DFT results

Q: What does r²SCAN give for a (001) slab of Ag3 Mg1 Sn1 in P21/m?
A: The surface energy γ is 0.78 J/m2.

Q: What does r²SCAN give for a (112) slab of chalcopyrite CdSnSb2?
A: The surface energy γ is 0.51 J/m2.

Q: What does HSE give for a (101) slab of Mg4 Sr1 in I4/m (thickness t = 12.8 Å) (remark: doubtful: it includes the strain energy of another functional's geometry)?
A: The surface energy γ is 0.75 J/m2.

Task: estimate the r²SCAN result for a (101) slab of Ga1 Ta2 in I4/mcm.
Answer: surface energy γ 2.64 J/m2